orthorhombic Be₄Na₄AsP₃ [Imm2] by DFT (PBEsol) => volume of the unit cell 414.8 Å³, number of formula units Z 2, volume per atom 17.28 Å³
orthorhombic Pb₃Si₅ [Pmm2] by BEEF-vdW => conventional cell volume 223.4 Å³, number of formula units Z 1